DFT results

Calculations on Mg2TiPd3 in Cmmm with r²SCAN yield a width of the photon-energy range with hyperbolic dispersion of 0.00 eV and an average interband ε₂ between 800 and 2500 nm of 31.

With r²SCAN, we obtain for Au2Ga3 in P-3m1 a width of the photon-energy range with hyperbolic dispersion of 0.00 eV and an average interband ε₂ between 800 and 2500 nm of 50.

Calculations on Nb14WIr in Cmmm with r²SCAN yield a width of the photon-energy range with hyperbolic dispersion of 0.00 eV and an average interband ε₂ between 800 and 2500 nm of 42.

Calculations on NdNi2Si2 in I4/mmm with r²SCAN yield a width of the photon-energy range with hyperbolic dispersion of 0.00 eV and an average interband ε₂ between 800 and 2500 nm of 25.